Computed values

Task: estimate the HSE result for Al on Hf's site in HfTiO4 (P-1).
Answer: (3+/2+) level relative to the valence band maximum 0.26 eV, (3+/2+) level's depth below the conduction band minimum 4.70 eV, (2+/+) level relative to the valence band maximum 0.94 eV, (2+/+) level's depth below the conduction band minimum 4.02 eV, (+/-) level relative to the valence band maximum 1.44 eV and (+/-) level's depth below the conduction band minimum 3.51 eV